DFT results

According to DFT (r2SCAN), tetragonal Co8Ga (space group I4/mmm) has a ρλ figure of merit along the worst transport axis of 14.3 ×10⁻¹⁶ Ω m² and a spin polarisation of the current of 65 %. At the DFT (r2SCAN) level, orthorhombic HfInTiZn2 (space group Amm2) shows a ρλ figure of merit along the worst transport axis of 23.0 ×10⁻¹⁶ Ω m².